First-principles data

1. Co3PtGeSi3 (R3): PET-OMat-S (machine-learned potential) cell volume (hexagonal axes) 292.9 Å³, number of atoms in the cell 24, volume per atom 12.21 Å³
2. CrCs2I4 (P-1): r2SCAN+rVV10 unit cell volume (7 atoms) 294.8 Å³, volume per atom 42.11 Å³
3. cubic perovskite lead(II) zirconate: PET-MAD-S 1.6 (machine-learned potential) unit cell volume (5 atoms) 71.82 Å³
4. elpasolite InNaRb2F6: r2SCAN meta-GGA unit-cell volume 649.2 Å³, number of formula units Z 4, volume per atom 16.23 Å³